We ran r2SCAN on InTaO4 in C2/m and found that its conduction-band effective mass along b is 0.65 m₀, its me* at 34° from a is 0.66 m₀ and its me* at 34° from the ab-plane normal is 0.95 m₀.
When tetragonal SrCrHO2 in P4/mmm, tetragonal is calculated with r2SCAN, the conduction-band effective mass parallel to the ab plane is 7.5 m₀ and the electron effective mass along the c axis is 0.18 m₀.
We ran r2SCAN on orthorhombic CdTiO3 (cadmium metatitanate) in Pmc21, orthorhombic and found that its electron effective mass along the a axis is 1.1 m₀, its electron effective mass along the c axis is 1.4 m₀ and its conduction-band effective mass along b is 1.4 m₀.
We ran r2SCAN on trigonal TlRuTeO6 in P312, trigonal and found that its conduction-band effective mass parallel to the ab plane is 1.9 m₀.
We ran r2SCAN on tetragonal titanium palladium indium antimonide Ti2Pd2InSb in I-42d, tetragonal and found that its conduction-band effective mass parallel to the ab plane is 1.2 m₀ and its electron effective mass along the c axis is 1.0 m₀.
We ran r2SCAN+rVV10 on monoclinic Y2S3 (diyttrium trisulfide) in C2/c, monoclinic and found that its effective mass mn* for electrons 4° away from [10−1] is 0.47 m₀, its conduction-band effective mass along b is 0.57 m₀ and its effective mass mn* for electrons 6° away from [101] is 0.60 m₀.
When orthorhombic cesium cadmium telluride Cs2CdTe2 in Ibam, orthorhombic is calculated with r2SCAN+rVV10, the electron effective mass along the c axis is 0.23 m₀, the electron effective mass along the a axis is 0.30 m₀ and the conduction-band effective mass along b is 0.31 m₀.
When monoclinic lithium strontium uranium telluride Li2SrUTe4 in P2/m, monoclinic is calculated with r2SCAN+rVV10, the electron effective mass in a direction tilted 6 degrees from the c axis is 1.8 m₀, the conduction-band effective mass along b is 3.3 m₀ and the electron effective mass m* along a direction tilted 6° from the reciprocal axis a* is 4.4 m₀.
We ran r2SCAN on orthorhombic cesium silver aluminum fluoride CsAgAlF6 in Pnma, orthorhombic and found that its electron effective mass along the a axis is 1.4 m₀, its electron effective mass along the c axis is 40 m₀ and its conduction-band effective mass along b is 43 m₀.
We ran r2SCAN+U+rVV10 on monoclinic Cs2VCl4F2 in C2/m, monoclinic and found that its electron effective mass in a direction tilted 9 degrees from the c axis is 16 m₀ and its electron effective mass m* along a direction tilted 9° from the reciprocal axis a* is 35 m₀.
We ran r2SCAN+U on BaCaMoF7 in P21/c and found that its me* at 10° from a is 19 m₀ and its conduction-band effective mass along b is 31 m₀.
We ran r2SCAN+rVV10 on SrU2S6 in P-31m and found that its conduction-band effective mass parallel to the ab plane is 16 m₀ and its electron effective mass along the c axis is 16 m₀.
We ran r2SCAN on monoclinic strontium yttrium gold sulfide SrYAuS3 in P21/m, monoclinic and found that its conduction-band effective mass along b is 0.25 m₀, its me* at 19° from a is 0.37 m₀ and its me* at 19° from the ab-plane normal is 1.3 m₀.
We ran r2SCAN+U on monoclinic rubidium cerium yttrium oxide Rb3CeY2O6 in C2/m, monoclinic and found that its effective mass mn* for electrons 9° away from [101] is 0.63 m₀, its conduction-band effective mass along b is 0.64 m₀ and its effective mass mn* for electrons 2° away from [10−1] is 0.67 m₀.
When monoclinic C10H10N2NiS8 in P21/c, monoclinic is calculated with r2SCAN+rVV10, the electron effective mass in a direction tilted 8 degrees from the c axis is 1.5 m₀, the electron effective mass m* along a direction tilted 8° from the reciprocal axis a* is 11 m₀ and the conduction-band effective mass along b is 19 m₀.
When rhombohedral PaOSeCl in R3m, rhombohedral is calculated with r2SCAN+rVV10, the conduction-band effective mass parallel to the ab plane is 10 m₀ and the electron effective mass along the c axis is 49 m₀.